Calculated properties

At the r²SCAN level, triclinic Ba3ZnNb32O56 (P1, #1) shows a magnetic moment per formula unit of 0.00 μB.
According to r²SCAN, Hf2CN (P63/mmc) has a total spin moment of 0.00 μB per formula unit.
According to GGA-PBEsol, monoclinic FeCo2Ni3 (C2/m, #12) (remark: another spin order may be lower) has a magnetic moment per formula unit of 7.92 μB.
According to r²SCAN, hexagonal La2NdTe3 (P-62m, #189) (remark: 4f moments left out) has a net magnetic moment of 2.63 μB per formula unit.
According to r²SCAN+rVV10, VO(PO4) (P4/n) has a M_tot per f.u. of 0.00 Bohr magnetons.
At the PBEsol+SOC level, tetragonal Ba2MnO2Cl2 (I4/mmm, #139) (remark: not the ground state) shows a net moment of 4.70 μB/formula unit.
According to r²SCAN, MnNi4Al3 (R-3m) (remark: the magnetic order is undecided) has a net magnetic moment of 0.00 μB/formula unit.
At the r²SCAN level, cubic YAg2Tl (Fm-3m, #225) shows a total magnetic moment of 0.00 μB per formula unit.
According to HSE, inverse spinel copper(II) gallate (Imma, #74) (remark: the magnetic order is undecided) has a net magnetic moment of 0.00 μB per formula unit.
At the LDA level, monoclinic Ti3Rh6FeCo2 (C2/m, #12) (remark: not the ground state) shows a total spin moment of 2.21 μB per formula unit.
At the GGA-PBEsol level, V3PtZn8 (P4/mmm) (remark: not the ground state) shows a net magnetic moment of 0.35 μB per formula unit.
At the r²SCAN+U level, InVO3 (C2) shows a net magnetic moment of 0.00 μB/formula unit.
According to GGA-PBE, β-iron monoboride (Pnma, #62) has a net moment of 1.2 μB/formula unit.
According to r²SCAN+rVV10, Ni2HfGa (Fm-3m) has a magnetic moment of 0.00 μB per formula unit.
At the r²SCAN level, cubic HoAgHgZn (F-43m, #216) (remark: 4f moments left out) shows a total spin moment of 0.00 μB/formula unit.
At the r²SCAN level, La4Y8Pd2In3 (I4/mmm) shows a total spin moment of 0.00 μB/formula unit.
According to HSE, Zr4CoPd (P4/mmm) (remark: another spin order may be lower) has a total spin moment of 1.64 μB per formula unit.
According to r²SCAN+D3(BJ), VHf2Pt2S10 (P-3m1) (remark: another spin order may be lower) has a total magnetic moment of 1.02 μB per formula unit.
At the LDA level, C15 HfZn2 shows a M_tot per f.u. of 0.19 Bohr magnetons.
According to r²SCAN+rVV10, PbB2O3F2 (P21) has a total spin moment of 0.00 μB/formula unit.
According to r²SCAN, orthorhombic Ba2Pb (Pnma, #62) has a net magnetic moment of 0.00 μB per formula unit.
At the r²SCAN+D3(BJ) level, rhombohedral VHfNbS6 (R3, #146) (remark: another spin order may be lower) shows a total spin moment per formula unit of 2.00 μB.
According to r²SCAN, AgPb15Zr16O48 (R3) has a magnetic moment per formula unit of 0.00 μB.
At the GGA-PBEsol level, rhombohedral Ce2Zn17 (R-3m, #166) (remark: other calculations of this phase find no net moment) shows a magnetic moment of 1.34 μB/formula unit.
At the LDA level, tetragonal CoMn3 (P4/nmm, #129) shows a total spin moment of 0.00 μB per formula unit.
At the HSE level, Mn6C2O (Cmmm) (remark: another spin order may be lower) shows a magnetic moment of 20.79 μB/formula unit.
At the r²SCAN level, monoclinic Re8OsPt (Pm, #6) shows a magnetic moment of 0.00 μB/formula unit.
According to r²SCAN, orthorhombic ScMg3Au2 (Pmc2_1, #26) has a magnetic moment per formula unit of 0.00 μB.
At the r²SCAN level, Sr4Pd9Ag4H2 (R-3m) shows a net magnetic moment of 0.00 μB/formula unit.
According to r²SCAN, cubic W7Mo (Im-3m, #229) has a total magnetic moment of 0.00 μB per formula unit.
At the r²SCAN+U level, orthorhombic Ag3Ni2F7 (Imm2, #44) shows a magnetic moment of 0.00 μB/formula unit.
According to r²SCAN, monoclinic Ba7Sr5Mo4N16 (P2_1, #4) has a net moment per formula unit of 0.00 μB.